Calculated properties

Task: estimate the r2SCAN+U result for V2O3F [Imma] (at 300 K).
Answer: frequency below which phonons contribute 50% of κL in 100 nm grains 143 cm^-1 and frequency below which phonons contribute 90% of κL in 100 nm grains 334 cm^-1

Q: What does r2SCAN meta-GGA give for Cu6TaNbSe8 [F-43m] (at 300 K)?
A: The frequency below which phonons contribute 50% of κL in 100 nm grains is 41 cm^-1 and the frequency below which phonons contribute 90% of κL in 100 nm grains is 74 cm^-1.